DFT results

Task: estimate the hybrid DFT (HSE06) result for Na₃VH₆ [R3̄] (remark: another spin order may be lower).
Answer: magnetic moment 2.0 μB/formula unit

Task: estimate the r2SCAN+rVV10 result for Tl₂TeS₃ [Pnma].
Answer: magnetic moment 0.00 μB/formula unit

Q: What does r2SCAN+U give for K₂FeSiO₄ [I4̄] (remark: the magnetic order is undecided)?
A: The magnetic moment is 0.00 μB/formula unit.

Task: estimate the DFT (r2SCAN) result for α-sodium thioantimonate.
Answer: magnetic moment 0.00 μB/formula unit

Q: What does DFT (r2SCAN) give for GdPaMn₄Si₄ [P4/mmm]?
A: The magnetic moment is 7.41 μB/formula unit.

Task: estimate the DFT (r2SCAN) result for PaO(IO₄) [P2₁].
Answer: magnetic moment 0.00 μB/formula unit

Q: What does DFT (r2SCAN) give for V₂Co₃Al [Cmmm]?
A: The magnetic moment is 4.00 μB/formula unit.

Task: estimate the LDA+U result for BaY₂MnO₅ [Immm] (remark: another spin order may be lower).
Answer: magnetic moment 4.85 μB/formula unit

Q: What does MS-B86bl give for VPd₂Au [Cmcm] (remark: not the ground state)?
A: The magnetic moment is 1.81 μB/formula unit.

Task: estimate the DFT (r2SCAN) result for CaPtSi₃ [I4mm].
Answer: magnetic moment 0.00 μB/formula unit

Q: What does r2SCAN+D4 give for (SBr₂)(POBr₃) [P2₁/m]?
A: The magnetic moment is 0.00 μB/formula unit.

Q: What does r2SCAN+U give for MnNbSbO6 [P312]?
A: The magnetic moment is 0.00 μB/formula unit.

Q: What does DFT-PBEsol give for Ra₄AuHg₂Tl [R3̄m]?
A: The magnetic moment is 0.00 μB/formula unit.

Q: What does DFT (r2SCAN) give for InCl [P-43m]?
A: The magnetic moment is 0.00 μB/formula unit.

Q: What does r2SCAN+U give for high-pressure vanadyl pyrophosphate?
A: The magnetic moment is 0.00 μB/formula unit.

Q: What does DFT (r2SCAN) give for GdFe2GeC [Cmcm]?
A: The magnetic moment is 0.00 μB/formula unit.

Task: estimate the r2SCAN+D4 result for ZnSb2O3Cl2 [R32].
Answer: magnetic moment 0.00 μB/formula unit

Task: estimate the DFT (r2SCAN) result for CuMnTiS₄ [Imma].
Answer: magnetic moment 4.00 μB/formula unit

Task: estimate the rev-vdW-DF2 result for AcOBr (actinium oxybromide) [P4/nmm].
Answer: magnetic moment 0.00 μB/formula unit

Q: What does r2SCAN+rVV10 give for LiMoSe2 [P-1]?
A: The magnetic moment is 0.00 μB/formula unit.

Q: What does DFT (r2SCAN) give for Ca₃Zn₈Al₃ [Immm]?
A: The magnetic moment is 0.00 μB/formula unit.

Q: What does DFT (LDA) give for Fe2PdNi9 [Cmmm] (remark: another spin order may be lower)?
A: The magnetic moment is 11.09 μB/formula unit.

Q: What does hybrid DFT (HSE06) give for FePt₄Ni₃ [I4/mmm]?
A: The magnetic moment is 8.40 μB/formula unit.

Q: What does DFT (r2SCAN) give for Ra₂ReF₈ [C2/m]?
A: The magnetic moment is 3.00 μB/formula unit.